Th2S3-type dititanium trioxide (Ti2O3) (Pnma, #62) was studied in a learned potential, quasi-harmonic to first order, at constant pressure, without any electrons' part, on a structure that the potential relaxed and DFT didn't, where its heat capacity at constant pressure at 300 K by a learned potential equals 89.0 J/(mol K). Experiment gives Ti2O3 (corundum structure, R-3c) a heat capacity of 97.4 J/(mol K) (300 K).
Mg3Ga2Se6 (R3) was studied in a learned potential, quasi-harmonic to first order, at constant pressure, on a structure that the potential relaxed and DFT didn't, where its heat capacity at constant pressure at 300 K by a learned potential equals 255 J/(mol K).
Within a learned potential, quasi-harmonic to first order, at constant pressure, without any electrons' part, on a structure that the potential relaxed and DFT didn't, CaBeSiO4 (I-4) is found to have a heat capacity at constant pressure at 300 K by a learned potential of 111.3 J/(mol K).
Within a learned potential, quasi-harmonic to first order, at constant pressure, on a structure that the potential relaxed and DFT didn't, Na4NiO4 (P-1) is found to have a heat capacity at constant pressure at 300 K by a learned potential of 194.4 J/(mol K).